Simulation summary

LC-ωPBE predicts that K3Cu2AgC6 (C2/m) (remark: doubtful: it includes the strain energy of another functional's geometry) has a ΔE_mix vs. P4/mmm KCuC2 and P4/mmm KAgC2 of 0.508 meV atom⁻¹.